Simulation summary

| Crystal | Space group | Method | Result |
|---|---|---|---|
| BaAsH | P21/m | r²SCAN+rVV10 | unit cell volume (Z = 2) 155.5 Å³ |
| cubic V6MoGe | Pm-3, No. 200 | OFR2 | unit cell volume (Z = 1) 108.0 Å³; volume per atom 13.50 Å³ |
| tetragonal Pd6SbTe2 | I4mm, No. 107 | r2SCAN | unit cell volume 345.3 Å³; number of formula units Z 2 |
| monoclinic Be2Si2P3Bi | C2, No. 5 | HSE06 | unit cell volume (16 atoms) 298.1 Å³ |